RbHIBr (Pm) by r²SCAN+rVV10 -> electron occupation of the 4p subshell per rubidium atom 6.0, centroid of the occupied Rb 4p PDOS (E_VBM = 0) -9.82 eV, electron occupation of the 1s subshell per hydrogen atom 0.7, centroid of the occupied H 1s PDOS (E_VBM = 0) -5.18 eV, electron occupation of the 5p subshell per iodine atom 5.5, centroid of the occupied I 5p PDOS (E_VBM = 0) -0.62 eV